We ran r2SCAN with HSE06 band edges on O-site Cl (ClO) in CaIn2O4 (Fd-3m, cubic) (optimal growth conditions for forming the defect) and found that its charge-state +1 formation energy (EF at the VB maximum) is -1.69 eV and its charge-state 0 formation energy (EF at the VB maximum) is 1.82 eV.